VCrO3 in No. 161 by DFT-r2SCAN => volume of the unit cell (hexagonal axes) 294.0 Å³, number of formula units Z 6
Cu2CdSnSe4 in Ama2 by DFT-r2SCAN => volume of the unit cell 790.4 Å³, number of atoms in the cell 32, volume per atom 24.70 Å³
AlCsCl4 in No. 62 by r2SCAN+rVV10 => volume of the unit cell 747.0 Å³, number of atoms in the cell 24
RuMo in No. 59 by SG4 => volume of the unit cell (4 atoms) 57.55 Å³
YGeTaO6 in No. 149 by DFT-r2SCAN => volume of the unit cell (Z = 1) 109.4 Å³
Al2SSe2 in Cc by DFT-PBEsol => volume of the unit cell (20 atoms) 472.3 Å³
Al4Pd5Sc in No. 123 by r2SCAN+SOC => volume of the unit cell (Z = 1) 149.0 Å³
Ca5Si2N6 in No. 12 by DFT-r2SCAN => volume of the unit cell (Z = 4) 734.8 Å³